formula & space group & method & result \\
\hline
Ni$_3$Si$_2$ & R$\bar{3}$m & MACE-MPA-0 (machine-learned potential) & volume of the unit cell (hexagonal axes) 369.3 Å³; number of atoms in the cell 30 \\
HfTiO$_4$ & P$\bar{4}$m2 & MACE-MPA-0 (machine-learned potential) & volume of the unit cell (6 atoms) 64.27 Å³; volume per atom 10.71 Å³ \\
B$_6$N$_5$Sb & P$\bar{6}$2m & rev-vdW-DF2 & volume of the unit cell 129.7 Å³; number of atoms in the cell 12; volume per atom 10.81 Å³ \\
Lu$_5$Ni$_{19}$B$_6$ & P6/mmm & r2SCAN & volume of the unit cell (Z = 1) 347.7 Å³ \\
Ti$_3$Fe$_5$ & Im$\bar{3}$m & SevenNet-0 (machine-learned potential) & volume of the unit cell (16 atoms) 200.9 Å³ \\
Lu$_5$PtTe$_4$ & I4/m & r2SCAN+rVV10 & volume of the unit cell (20 atoms) 541.6 Å³ \\
Th$_3$CO$_3$Se & R3m & r2SCAN+rVV10 & volume of the unit cell (hexagonal axes) 443.0 Å³; number of formula units Z 3 \\
Ni$_5$O$_8$ & P4$_3$32 & r2SCAN+U & volume of the unit cell 505.4 Å³; number of atoms in the cell 52 \\
Sr$_2$Au$_3$InGe$_4$ & P$\bar{4}$m2 & r2SCAN & volume of the unit cell (10 atoms) 221.4 Å³; volume per atom 22.14 Å³ \\
La6Mg7Ag5 & P-62m & PBE & volume of the unit cell (Z = 1) 484.7 Å³; volume per atom 26.93 Å³ \\
ZnAl$_2$SnO$_6$ & P$\bar{3}$m1 & MACE-MPA-0+D3(BJ) (machine-learned potential) & volume of the unit cell 111.6 Å³; number of atoms in the cell 10 \\
In$_2$PAs & R3m & PBEsol & volume of the unit cell (hexagonal axes) 642.8 Å³; number of formula units Z 6; volume per atom 26.78 Å³ \\
Ru$_2$TiGe & Fm$\bar{3}$m & MACE-MPA-0 (a learned potential that was trained on PBE), at its own relaxed structure and not DFT's & volume of the unit cell (16 atoms) 224.0 Å³; volume per atom 14.00 Å³ \\
ZrSnSi4CGe5 & R3 & PBEsol & volume of the unit cell (hexagonal axes, Z = 3) 702.5 Å³ \\
Mn2FeO3 & C2/c & r2SCAN+U & volume of the unit cell (Z = 4) 257.3 Å³; volume per atom 10.72 Å³ \\
MnTi$_2$GeO$_6$ & R$\bar{3}$ & r2SCAN+U & volume of the unit cell (hexagonal axes, 60 atoms) 774.6 Å³ \\